At the DFT (r2SCAN) level, TcSr₂LiN₄ (space group P2₁/m) shows an energy above hull (E_hull) of 0.0 meV per atom, a cohesive energy Ec of 4.74 eV per atom and a volumetric mass density of 4.74 g/cm^3. At the DFT (r2SCAN) level, SnIn₄Au₅ (space group I4/m) shows a cell volume per atom of 22.9 A^3/atom. At the DFT (r2SCAN) level, HfZr4Fe5 (space group P4/mmm) shows an electronic density of states at the Fermi level N(EF) of 0.41 per eV per atom. Measurements on CdTe (F-43m) find a cohesive energy of 2.1 eV per atom, a density of 5.86 g/cm³ (300 K) and a formation enthalpy of -92.5 kJ/mol, or -0.479 eV/atom (single crystal, 298 K). According to r2SCAN+rVV10, cadmium telluride (space group P6₃/m) has an energy above hull (E_hull) of 138 meV per atom, a cohesive energy Ec of 2.30 eV per atom, a volumetric mass density of 4.70 g/cm^3 and an energy of formation including the spin-orbit interaction of -0.371 eV per atom.